First-principles data

At the rVV10 level, Pb3 Si3 Sn2 (Amm2, No. 38) shows a cell volume (16 atoms) of 519.3 Å³.

According to SevenNet-0 (machine-learned potential), Au1 Ba4 (Pm-3m, No. 221) has a unit-cell volume (Z = 1) of 279.4 Å³.